Computed values

* vanadium molybdenum chromium oxide VMo₂CrO₆ (R3), at 4 GPa: r²SCAN near-Fermi-level density of states (DOS, window half-width ≈ 0.2 eV) 0.432 states/eV per atom
* SrLa2O4 (Pnma): r²SCAN calculated minimum direct band gap 3.78 eV